Co2RuNi2Al5 (P4mm, no. 99) was studied in AM05+SOC, where its density of states within about 0.2 eV of the Fermi level equals 0.480 states/eV per atom, its largest spin moment on one atom equals 0.258 μB and its largest orbital moment on one atom, in size equals 0.016 μB. Within DFT (PBEsol), Sr2Pt3Sn (R-3m, no. 166) is found to have a density of states within about 0.2 eV of the Fermi level of 0.503 states/eV per atom, a shear modulus (Hill average) of 41.74 GPa, a Young's modulus (Hill average) of 111.1 GPa, an elastic constant C11 of 177.6 GPa, an elastic constant C12 of 62.82 GPa and an elastic constant C13 of 80.33 GPa. Within SevenNet-l3i5+D3(BJ) (machine-learned potential), C8H18N2S4 (C2/m, no. 12) (remark: doubtful: it relaxed to a cell whose proportions differ from the given one's by over 8%) is found to have a formation energy of -0.16 eV per atom. Li replacing Sr in Ba5SrO6 (C2/m, no. 12) was studied in r2SCAN with HSE06 band edges, where its unpaired electrons (charge +1) equals 0.00, its unpaired electrons (charge 0) equals 1 and its unpaired electrons (charge -1) equals 0.00. Tl3Mg2MnCl9 (P-3m1) was studied in r2SCAN+U+rVV10 shifted to the HSE06 gap, where its refractive index at long wavelengths equals 1.92, its electronic permittivity equals 3.69, its refractive index at 589 nm equals 1.96, its birefringence at long wavelengths equals 0.000, its birefringence at 589 nm equals 0.000 and its Abbe number equals 31. Within MACE-MPA-0+D3(BJ) (machine-learned potential), KNa4CuO2Se (P4/mmm, no. 123) (+1.5% uniaxial strain along [001]) is found to have an energy relative to the unstrained cell of 0.944 meV/atom and a uniaxial stress, positive in tension of 0.943 GPa. Within DFT (r2SCAN), ZrTiCo (P2_1/m, no. 11) is found to have a resistivity times mean free path along worst axis of 34.1 ×10⁻¹⁶ Ω m². Within r2SCAN+U+rVV10, Ti3PoCl7 (P3m1) is found to have an electrons per atom (filled shells, Ti 3d) of 2.5, a band centre from the valence band top (filled shells, Ti 3d) of -2.41 eV, an electrons per atom (filled shells, Po 6p) of 4.3, a band centre from the valence band top (filled shells, Po 6p) of -1.21 eV, an electrons per atom (filled shells, Cl 3p) of 5.4 and a band centre from the valence band top (filled shells, Cl 3p) of -3.91 eV. Within r2SCAN+rVV10, Cs3LiNp3S8 (R-3m, no. 166) is found to have an electron mass (in the ab plane) of 31 m_e. Within r2SCAN+rVV10, Mn3Pd2Te8 (C2/m, no. 12) is found to have a mean Bader charge (Mn) of 0.87 e, a mean Bader charge (Pd) of -0.08 e and a mean Bader charge (Te) of -0.31 e. Electrons in CdC4N2H4Cl2 (C2/m) was studied in HSE06+SOC, where its Seebeck coefficient at 300 K (doping 1e+18 per cm³) equals -565 μV/K, its Seebeck coefficient at 300 K (doping 1e+19 per cm³) equals -368 μV/K, its Seebeck coefficient at 300 K (doping 1e+20 per cm³) equals -182 μV/K and its Seebeck coefficient at 300 K (doping 1e+21 per cm³) equals -50 μV/K. Within r2SCAN+rVV10, a (11-2) slab of MnPS3 (C2/m, no. 12) (terminated by S (out of PS) over S, Mn, P (out of PS) and S) is found to have a tensile surface stress averaged over directions of 0.2 N/m.